DFT results

YZrLi2 in Fm-3m by HSE06 hybrid DFT -> conventional cell volume (Z = 4) 354.7 Å³
BaY2Be2As4 in R-3m by r2SCAN+rVV10 -> unit-cell volume (hexagonal axes) 614.2 Å³, number of formula units Z 3
BaSrO4 in Cmmm by DFT-LDA -> volume of the conventional unit cell 171.9 Å³, number of formula units Z 2
zirconium monobromide in P21/m by DFT (PBE) -> unit cell volume (12 atoms) 326.6 Å³
cubic STO by OFR2 -> volume of the conventional unit cell (5 atoms) 59.27 Å³, volume per atom 11.85 Å³
Fe9Te8 in Fm-3m by r2SCAN meta-GGA -> volume of the unit cell (Z = 4) 1593 Å³
calcium thioaluminate in I422 by MS2 -> conventional cell volume 306.0 Å³, number of atoms in the cell 14, volume per atom 21.86 Å³
Hf2Zr3Ti5Zn10 in I4mm by r2SCAN+rVV10 -> volume of the unit cell 659.7 Å³, number of formula units Z 2
AlNb4 in C2/m by DFT (PBEsol) -> cell volume 172.0 Å³, number of atoms in the cell 10, volume per atom 17.20 Å³
CsSbH2Br8 in P-1 by r2SCAN+rVV10 -> unit cell volume 387.8 Å³, number of atoms in the cell 12, volume per atom 32.32 Å³
NiZrF6 in Fm-3m by r2SCAN+rVV10 -> unit cell volume 507.5 Å³, number of formula units Z 4
Ca4Co4BC3 in I4mm by SevenNet-0 (machine-learned potential) -> unit-cell volume 405.3 Å³, number of atoms in the cell 24
ZrReS4 in P-6m2 by rev-vdW-DF2 -> volume of the unit cell 119.8 Å³, number of formula units Z 1, volume per atom 19.97 Å³
Ta3HfC4 in Pmmm by WC -> unit cell volume (Z = 1) 90.31 Å³
Y2Si2Se7 in C2/m by DFT (PBEsol) -> volume of the conventional unit cell (22 atoms) 602.3 Å³
HgBe3S2Se2 in Pmm2 by SCAN+rVV10 -> cell volume (8 atoms) 144.5 Å³, volume per atom 18.06 Å³